First-principles data

Q: What does r2SCAN give for the Y-Pd compound Y3Pd4 in R-3?
A: The electron–phonon coupling constant λ is 0.23, the percentage of the electron-phonon coupling constant λ from the three lowest branches is 25 %, the superconducting Tc is 0.00 K, the superconducting Tc from anisotropic theory is 0.00 K, the phonon-enhanced Sommerfeld coefficient is 7.5 mJ/(K² mol of formula units) and the density of states at the Fermi level for both spins is 0.37 per eV per atom.

Q: What does PBEsol give for CuCr2Te4 in Fd-3m?
A: The electron-phonon coupling strength in the minority spin channel is 0.14 and the transport EPC parameter in the minority spin channel is 0.14.